DFT results

Zr$_2$CoIrBi$_2$ (#115) / r²SCAN+rVV10 / volume of the conventional unit cell (6 atoms): 125.2 Å³
CrIn31Sn16Se16 (P2) / r²SCAN+rVV10 / volume of the conventional unit cell (64 atoms): 2062 Å³
Ca2IrAgC (P4/mmm) / PET-OMat-S (machine-learned potential) / volume of the conventional unit cell (Z = 1): 102.8 Å³
Fe$_2$CoNi (#123) / PBEsol / volume of the conventional unit cell: 43.90 Å³ / number of atoms in the cell: 4 / volume per atom: 10.98 Å³